{"compound": "barium copper oxide (Ba2CuO3)", "space_group": "Immm", "method": "MACE-MPA-0 (machine-learned potential)", "unit cell volume (12 atoms) [Å³]": 210.2}
{"compound": "manganese scandium chromium oxide (MnSc2CrO6)", "space_group": "P21/c", "method": "r2SCAN+U", "unit cell volume [Å³]": 206.2, "number of atoms in the cell": 20}
{"compound": "galena (PbS)", "method": "r²SCAN", "unit cell volume [Å³]": 213.2, "number of formula units Z": 4}
{"compound": "hafnium niobium telluride (Hf2Nb3Te4)", "space_group": "Cm", "method": "r²SCAN", "unit cell volume (18 atoms) [Å³]": 416.0}
{"compound": "rock-salt ScSe", "method": "AM05", "unit cell volume (8 atoms) [Å³]": 157.2}
{"compound": "C40 NbSi2", "space_group": "P6222", "method": "LDA", "unit cell volume (9 atoms) [Å³]": 128.7, "volume per atom [Å³]": 14.30}
{"compound": "Mo2WGeSi5", "space_group": "Cm", "method": "PBE", "unit cell volume (18 atoms) [Å³]": 252.5}
{"compound": "Ta-Ru-Pt-Co compound Ta2Ru2PtCo3", "space_group": "C2/m", "method": "MACE-MPA-0 (machine-learned potential)", "unit cell volume (Z = 2) [Å³]": 221.5, "volume per atom [Å³]": 13.85}
{"compound": "Co-Cu compound CoCu", "space_group": "P-6m2", "method": "WC", "unit cell volume (Z = 1) [Å³]": 21.89, "volume per atom [Å³]": 10.94}
{"compound": "Ga1 Na1 O4 Si1", "space_group": "I-4", "method": "MS1", "unit cell volume (Z = 2) [Å³]": 190.6}
{"compound": "nantokite (CuCl)", "method": "r2SCAN+rVV10", "unit cell volume (8 atoms) [Å³]": 150.9}
{"compound": "B1 Co2 P1 W2", "space_group": "Pmn21", "method": "PBEsol", "unit cell volume [Å³]": 131.3, "number of atoms in the cell": 12}
{"compound": "Mg-Pt-In compound MgPtIn", "space_group": "F-43m", "method": "PET-OMAD-S (machine-learned potential)", "unit cell volume [Å³]": 250.4, "number of atoms in the cell": 12}
{"compound": "NiSi2", "space_group": "Fm-3m", "method": "r²SCAN", "unit cell volume [Å³]": 156.4, "number of atoms in the cell": 12}
{"compound": "chromium iodide (CrI2)", "space_group": "I41/amd", "method": "r2SCAN+rVV10", "unit cell volume [Å³]": 797.5, "number of atoms in the cell": 24}
{"compound": "TiSi", "space_group": "Cmmm", "method": "r²SCAN", "unit cell volume (4 atoms) [Å³]": 57.61}
{"compound": "zinc cadmium niobium nitride (ZnCdNbN3)", "space_group": "Cm", "method": "PBEsol", "unit cell volume (48 atoms) [Å³]": 659.1}
{"compound": "Al3 La1 O12 Sr3 Ta1", "space_group": "Amm2", "method": "PBEsol", "unit cell volume [Å³]": 456.6, "number of atoms in the cell": 40, "volume per atom [Å³]": 11.41}
{"compound": "Pd-Au-Ag-Sn compound PdAuAgSn2", "space_group": "P3m1", "method": "HSE06", "unit cell volume (5 atoms) [Å³]": 103.4}
{"compound": "orthorhombic LiGaSe2", "method": "r²SCAN", "unit cell volume (Z = 4) [Å³]": 375.2}
{"compound": "Fe-Zn-Ga compound Fe4ZnGa", "space_group": "C2/m", "method": "SevenNet-0 (machine-learned potential)", "unit cell volume (12 atoms) [Å³]": 147.1, "volume per atom [Å³]": 12.26}
{"compound": "Mo-Pt compound MoPt5", "space_group": "P-62m", "method": "r²SCAN", "unit cell volume [Å³]": 91.52, "number of atoms in the cell": 6}
{"compound": "As2 Ca1 O8 Pt1", "space_group": "C2/m", "method": "PBE0", "unit cell volume [Å³]": 315.3, "number of atoms in the cell": 24}
{"compound": "Pb2 Rb2 S1 Te2", "space_group": "C2/m", "method": "MACE-MPA-0 (machine-learned potential)", "unit cell volume [Å³]": 607.3, "number of atoms in the cell": 14}